DFT results

At the DFT-r2SCAN level, Y3ZnN (Cmcm) shows an yttrium 4d density of states at the Fermi energy per eV per yttrium atom of 0.61, a zinc 3d density of states at the Fermi energy per eV per zinc atom of 0.012 and a nitrogen 2p density of states at the Fermi energy per eV per nitrogen atom of 0.039.
According to r2SCAN+rVV10, Ca2N (R-3m) has a calcium 3d density of states at the Fermi energy per eV per calcium atom of 0.18 and a nitrogen 2p density of states at the Fermi energy per eV per nitrogen atom of 0.099.